Task: estimate the r2SCAN meta-GGA result for Cu₂GaAlS₄ (I-42m) (temp. 300 K).
Answer: lattice thermal conductivity (k_L) 9.0 W/(m·K), phonon thermal conductivity of the isotopically pure crystal 9.0 W/(m·K), κ_ph with boundary scattering for 100 nm grains 3.6 W/(m·K), lattice thermal diffusivity α_L 4.5 mm²/s, isochoric heat capacity per unit volume 1.98 MJ/(m³ K) and mode-heat-capacity-weighted average anharmonic linewidth as a percentage of frequency 2.6

Task: estimate the HSE06 hybrid DFT result for Cu₂TiBr₆ (R-3).
Answer: calculated minimum direct band gap 1.668 eV

Q: What does r2SCAN meta-GGA give for YFe₄Ge₂ (P4₂/mnm)?
A: The bulk modulus K is 124 GPa.

Q: What does DD-RSH-CAM give for the S_{F} defect in perovskite KMgF₃ (Pm-3m) (remark: further charges may be stable)?
A: The charge-state transition level (3+/2+) referenced to the VBM is 4.32 eV, the charge-state transition level (3+/2+) under the CBM is 9.71 eV, the charge-state transition level (2+/+) referenced to the VBM is 4.77 eV, the charge-state transition level (2+/+) under the CBM is 9.27 eV, the charge-state transition level (+/0) referenced to the VBM is 5.86 eV and the charge-state transition level (+/0) under the CBM is 8.17 eV.

Task: estimate the r2SCAN+rVV10 with HSE06 band edges result for interstitial Se in Cd4Se3S (Pmn21) (in the growth that favours it most).
Answer: formation energy (charge +2, Fermi level at VBM) 0.92 eV, formation energy (charge +1, Fermi level at VBM) 0.93 eV, formation energy (charge 0, Fermi level at VBM) 1.40 eV, formation energy (charge -1, Fermi level at VBM) 3.91 eV and formation energy (charge -2, Fermi level at VBM) 5.66 eV

Q: What does r2SCAN meta-GGA give for YIr₂ on top of AlN (10-10)?
A: The areal energy density of the interface is 2.06 J/m².

Task: estimate the PET-MAD-S 1.6+D3(BJ) (machine-learned potential) result for In₂Ga₆Se₇S (P3m1) (+1% (0001) biaxial strain).
Answer: strain energy per atom 1.724 meV/atom and mean in-plane normal stress in the tension-positive convention 1.075 GPa

Q: What does r2SCAN meta-GGA give for Ta₃Mo₂Au (P4/mmm)?
A: The L* is 81, the CIE a* is 0.00, the colour coordinate b* is 4 and the CIELAB chroma is 4.

Q: What does HSE06 hybrid DFT give for TlPbCuAs₂S₅ (P-1)?
A: The calculated smallest valence-to-conduction band separation at the same k-point is 2.22 eV.

Q: What does r2SCAN with HSE06 band edges give for the S_{As} defect in Ca₃Ge₂As₄ (P2₁/c) (Wyckoff position 4e at (0.0, 0.56, 0.75)) (remark: further charges may be stable)?
A: The charge-state transition level (+/-) referenced to the VBM is 0.95 eV and the charge-state transition level (+/-) under the CBM is 0.27 eV.

Task: estimate the r2SCAN+rVV10 result for Mn₂TiTe₆ (C2/m).
Answer: formation energy from the elements -0.5 eV/atom

Task: estimate the AMSET (on r2SCAN's bands) result for PbSn₇O₁₆ (Fmmm) (wavelength: 355, thickness: 2000, diameter: 50, bias: 3, gap: HSE06, bands: semilocal).
Answer: μ_n (photodiode) 292.9 cm²/(V s) and hole mobility in the photodiode 14.1 cm²/(V s)